Calculated properties

Cu$_{2}$Sn$_{7}$Sr$_{3}$ (P2/m, #10), v$_{Cu}^{0}$, 24-atom supercell, referenced to the pure elements / r2SCAN / formation energy: 0.34 eV